Calculated properties

## In₃Al₂As₅ (R3m)
GFN1-xTB (tight binding) results
conventional cell volume (hexagonal axes): 747.2 Å³
number of formula units Z: 3

## In₁₅AlTe₈Se₁₆ (Cm)
HSEsol results
conventional cell volume: 2696 Å³
number of atoms in the cell: 80

## TiTa₅Pt₂ (P-4m2)
DFT-r2SCAN results
conventional cell volume: 135.7 Å³
number of atoms in the cell: 8

## Hf₅Ru₄In (P4/mmm)
DFT-r2SCAN results
conventional cell volume (10 atoms): 179.4 Å³
volume per atom: 17.94 Å³

## Pd₄Si (Cmmm)
DFT-HSE06 results
conventional cell volume: 151.2 Å³
number of formula units Z: 2

## ScHfTi4 (P-6)
DFT-PBEsol results
conventional cell volume (Z = 1): 110.9 Å³

## Rb₃SbO₃Se (R3c)
r2SCAN+rVV10 results
conventional cell volume (hexagonal axes, 48 atoms): 1226 Å³

## Rb2Sr2NpS6 (C2/m)
r2SCAN+rVV10 results
conventional cell volume: 688.4 Å³
number of formula units Z: 2

## yttrium diselenide (P4/nmm)
vdW-DF-cx results
conventional cell volume: 134.3 Å³
number of formula units Z: 2

## MgLa3O (Pm-3m)
DFT-r2SCAN results
conventional cell volume (5 atoms): 134.4 Å³

## RbCsI₂O₆ (Pm)
DFT-HSE06 results
conventional cell volume: 200.9 Å³
number of formula units Z: 1

## Cd₃Hg₂SSe₄ (R3m)
DFT-PBEsol results
conventional cell volume (hexagonal axes): 835.1 Å³
number of atoms in the cell: 30

## CsPtAg (P4/mmm)
DFT-r2SCAN results
conventional cell volume: 114.4 Å³
number of formula units Z: 1

## AlSi₃ (P-6m2)
DFT-PBEsol results
conventional cell volume: 58.22 Å³
number of atoms in the cell: 4
volume per atom: 14.56 Å³

## Zn₄Ga₄Mo₃O₁₆ (P6₃mc)
DFT-r2SCAN results
conventional cell volume (Z = 2): 578.3 Å³

## MgLaAgIn (F-43m)
r2SCAN+SOC results
conventional cell volume (16 atoms): 399.0 Å³
volume per atom: 24.94 Å³

## Ta8Pb (I4/mmm)
PET-OMat-S (machine-learned potential) results
conventional cell volume: 342.2 Å³
number of formula units Z: 2

## LaGa₂ (P6/mmm)
DFT-r2SCAN results
conventional cell volume (3 atoms): 71.61 Å³
volume per atom: 23.87 Å³

## smithsonite (zinc carbonate)
DFT-PBE results
conventional cell volume (hexagonal axes, Z = 6): 294.4 Å³

## InGa₄P₂As₃ (R3m)
GFN1-xTB (tight binding) results
conventional cell volume (hexagonal axes, 30 atoms): 708.3 Å³
volume per atom: 23.61 Å³

## rock-salt ThC (Fm-3m)
DFT-HSE06 results
conventional cell volume (Z = 4): 153.4 Å³

## NaMn7O12 (Im-3)
DFT-r2SCAN results
conventional cell volume (Z = 2): 388.0 Å³

## GdNbO4 (P2/c)
r2SCANh results
conventional cell volume (Z = 2): 150.4 Å³

## Sc₁₃Mg₂ (P-1)
DFT-r2SCAN results
conventional cell volume: 369.8 Å³
number of formula units Z: 1
volume per atom: 24.65 Å³